{"compound": "ordered Ge₀.₂₅Si₀.₇₅", "space_group": "R3̄m, No. 166", "method": "r²SCAN", "unit cell volume (hexagonal axes, 24 atoms) [Å³]": 497.7, "volume per atom [Å³]": 20.74}
{"compound": "intermetallic Ag₂Al", "space_group": "P6̄2m, No. 189", "method": "r²SCAN", "unit cell volume (Z = 3) [Å³]": 148.0}